DFT results

When BiRu₂AlO₆ in R3, No. 146 is calculated with PET-OMat-S (machine-learned potential), the volume of the conventional unit cell (hexagonal axes) is 348.4 Å³ and the number of formula units Z is 3. We ran vdW-DF-C09 on LaPd4Ag2 in I4/mmm and found that its volume of the conventional unit cell is 248.3 Å³ and its number of atoms in the cell is 14. When Sn₄PtSe₁₀ in P3̄m1, No. 164 is calculated with rev-vdW-DF2, the volume of the conventional unit cell (15 atoms) is 373.8 Å³. We ran DFT-r2SCAN on Ca₂PbBiO₆ in R3, No. 146 and found that its volume of the conventional unit cell (hexagonal axes) is 440.2 Å³, its number of formula units Z is 3 and its volume per atom is 14.67 Å³.